Simulation summary

Compound  Symmetry  Case  Functional  Vertical relaxation of surface selenium (negative towards the centre of the slab) [Å]
CrSbSe3  Pnma  (001) surface, ending in Se over Sb  r2SCAN+rVV10  0.07